Computed values

DFT (r2SCAN) run on CsIrNbO6 (space group Imma) finished: electron effective mass m* = 1.20 m0
DFT (r2SCAN) run on Tl₂ThU₃O₁₂ (space group R-3m, rhombohedral) finished: electron effective mass m* = 19.00 m0